Computed values

Calculations on Li<sub>8</sub>Ta<sub>7</sub>WO<sub>24</sub> (P1) with r²SCAN yield a volume of the conventional unit cell (40 atoms) of 408.8 Å³ and a volume per atom of 10.22 Å³.